Calculated properties

Ca1 In2 La4 N2 Sr1 (I4/mmm) | DFT (PBEsol) | unit cell volume 517.0 Å³ | number of formula units Z 2
ordered In₀.₅Al₀.₅Sb (P4̄m2) | PET-MAD-S 1.6+D3(BJ) (machine-learned potential) | unit cell volume 126.4 Å³ | number of atoms in the cell 4
Ce3 Ga3 Ge2 O10 S3 (P6̄2c) | revPBE+D3 | unit cell volume (Z = 2) 656.9 Å³ | volume per atom 15.64 Å³
Sc2S (P63mc) | DFT (PBEsol) | unit cell volume (Z = 2) 119.6 Å³ | volume per atom 19.93 Å³
delafossite copper indium oxide | r2SCAN+rVV10 | unit cell volume (hexagonal axes, Z = 3) 162.4 Å³ | volume per atom 13.53 Å³
ScZr4TiSi4 (P4/m) | hybrid DFT (HSE06) | unit cell volume 181.1 Å³ | number of atoms in the cell 10
Al3 Hf2 Ni1 (R3̄m) | DFT (r2SCAN) | unit cell volume (hexagonal axes, 18 atoms) 290.0 Å³
F6 Os1 Rb1 (R3̄m) | hybrid DFT (HSE06) | unit cell volume (hexagonal axes) 419.4 Å³ | number of atoms in the cell 24 | volume per atom 17.47 Å³
Cu1 Pt1 Zn4 (C2/m) | r2SCAN+D3(BJ)-ATM | unit cell volume (12 atoms) 161.1 Å³
Sb1 Se1 Th1 (P4/nmm) | DFT (r2SCAN) | unit cell volume (6 atoms) 161.7 Å³
Pt3Pd (I4/mmm) | vdW-DF-C09 | unit cell volume (8 atoms) 119.5 Å³
MoRu3 (Pm-3m) | DFT (PBEsol) | unit cell volume (Z = 1) 55.26 Å³